Calculated properties

formula  symmetry  theory  mean Bader basin volume (Mn) [Å³]  mean Bader basin volume (Al) [Å³]  mean Bader basin volume (Si) [Å³]
MnAl2Si  P63/mmc  r2SCAN  18.3  8.7  18.8